Within SevenNet-0 (machine-learned potential), Mg4SSeTe2 (space group Pm) is found to have a volume of the unit cell of 234.8 Å³ and a number of formula units Z of 1.

Within r²SCAN, TiRh2Si (space group I4/mmm) is found to have a cell volume of 108.7 Å³ and a number of formula units Z of 2.

Within PBEsol+D3(BJ), In (space group Im-3m) is found to have a cell volume (2 atoms) of 48.68 Å³.

VGaSe<sub>4</sub> (space group P-1) was studied in PET-OMat-S (machine-learned potential), where its unit cell volume (24 atoms) equals 514.5 Å³.

Zn<sub>5</sub>CdO<sub>6</sub> (space group Pmm2) was studied in r²SCAN, where its conventional cell volume (Z = 1) equals 149.1 Å³.

SnV<sub>2</sub> (space group I4/mmm) was studied in GGA-PBEsol, where its unit cell volume equals 92.25 Å³, its number of atoms in the cell equals 6 and its volume per atom equals 15.38 Å³.

hexagonal Laves phase Co<sub>3</sub>Mn<sub>2</sub>Ge (space group P6<sub>3</sub>/mmc) was studied in r²SCAN, where its unit cell volume (12 atoms) equals 153.5 Å³.

Zn<sub>8</sub>Pd<sub>3</sub>La<sub>3</sub> (space group Immm) was studied in r²SCAN, where its conventional cell volume (Z = 2) equals 534.2 Å³.

Within r2SCAN+U+rVV10, CrHg<sub>3</sub>Se<sub>2</sub>F<sub>6</sub> (space group P-3m1) is found to have a cell volume V (12 atoms) of 220.6 Å³.

Yb<sub>4</sub>S<sub>3</sub>O (space group Pm-3m) was studied in MACE-MPA-0 (machine-learned potential), where its volume of the conventional unit cell (8 atoms) equals 163.2 Å³.

half-Heusler ZnLiP was studied in PET-OMAD-S+D3(BJ) (machine-learned potential), where its volume of the conventional unit cell equals 174.2 Å³ and its number of formula units Z equals 4.

Within r²SCAN, NiPaSi (space group I4<sub>1</sub>md) is found to have a volume of the unit cell of 211.1 Å³ and a number of atoms in the cell of 12.